Calculated properties

Calculations on Fe₃Pd₄ (space group C2/m, monoclinic) with DFT (r2SCAN) yield a spectral width of the hyperbolic region of 0.00 eV, a C*ab of 3, a CIELAB lightness of 83, an a* (+ red, − green) of 0.00, a color coordinate b* of 3 and a lowest principal plasma energy of 5.08 eV.
Calculations on TiSeBr (space group P21/m) with r²SCAN+D4 yield a spectral width of the hyperbolic region of 0.32 eV, a C*ab of 9, a CIELAB lightness of 54, an a* (+ red, − green) of -1, a color coordinate b* of -9 and an α_sol (flat surface) of 70 %.